DFT results

| compound | space group | case | functional | result |
|---|---|---|---|---|
| PdSO4 | P42/m | - | r2SCAN meta-GGA | 16 component of the elastic stiffness tensor in Voigt notation 7.6 GPa |
| CsI<sub>3</sub>Zn | Cmc2<sub>1</sub> | under 6 GPa pressure | DFT-LDA | average volume per atom 31.7 Å^3/atom |